Simulation summary

r²SCAN+rVV10 shifted to the HSE06 gap predicts that Sn2SiF8 (C2/m) has a static refractive index n(0) of 1.63, an ion-clamped dielectric constant of 2.67, a n at 589 nm of 1.66, a long-wavelength birefringence of 0.038, a double refraction for 589 nm light of 0.046 and a reciprocal dispersive power of 31. r²SCAN predicts that orthorhombic TiPTe (Immm) has an absorption cross section per unit volume of a small sphere in water from 400 to 700 nm of 9.6 μm²/μm³ and an absorption cross section per unit volume of a small sphere in water from 700 to 1350 nm of 4.0 μm²/μm³.